Formula	Space group	Functional	Result
Re3SnGe2	P6/mmm, no. 191	DFT-r2SCAN	volume of the unit cell (Z = 1) 108.5 Å³
YLuSc8Ga2N12	C2/m, no. 12	PET-OMat-S (machine-learned potential)	volume of the unit cell 565.7 Å³; number of formula units Z 2
LiIrBi2O6	R3, no. 146	MACE-MPA-0 (machine-learned potential)	volume of the unit cell (hexagonal axes) 397.6 Å³; number of atoms in the cell 30
YGa3N4	Pm-3m	SevenNet-0 (machine-learned potential)	volume of the unit cell (Z = 1) 91.35 Å³
paramelaconite (Cu4O3)	-	optB88-vdW	volume of the unit cell (Z = 4) 343.0 Å³
K3Ag3Bi2	P-6m2, no. 187	DFT-r2SCAN	volume of the unit cell (Z = 1) 253.4 Å³
LiSO3F	C2/m, no. 12	DFT-r2SCAN	volume of the unit cell (24 atoms) 312.2 Å³
simple cubic Ge	-	DFT-PBE	volume of the unit cell (1 atom) 19.94 Å³; volume per atom 19.94 Å³